First-principles data

We ran HSE06+SOC on conduction-band electrons in rhombohedral ScLiCs2Cl6 in R-3m (remark: The electrons are so heavy that they may hop rather than move in bands, which the calculation assumes) and found that its thermopower at 900 K for a doping level of 1e+18 cm⁻³ is -810 μV/K, its thermopower at 900 K for a doping level of 1e+19 cm⁻³ is -612 μV/K, its thermopower at 900 K for a doping level of 1e+20 cm⁻³ is -413 μV/K and its thermopower at 900 K for a doping level of 1e+21 cm⁻³ is -212 μV/K. When Ge23Te44Se33 glass (at.%) is calculated with r2SCAN+rVV10 (remark: a learned potential made the glass), the material density is 4.93 g cm⁻³. When FeNi2Au in R-3m (-1.5% biaxial strain in the (0001) plane) is calculated with r²SCAN, the a is 2.671 Å, the lattice parameter c is 24.99 Å, the D_calc is 11.95 g cm⁻³, the mean nearest-neighbour distance is 2.496 Å, the smallest first-neighbour distance of gold is 2.671 Å and the maximum distance from Au to its first-shell neighbors is 2.749 Å. We ran r2SCAN+rVV10 on C13H9N2O3ReS in P-1 and found that its dNN(H–C) is 1.08 Å, its dNN(C–O) is 1.16 Å, its dNN(N–C) is 1.34 Å, its dNN(H–S) is 1.35 Å and its dNN(Re–C) is 1.91 Å.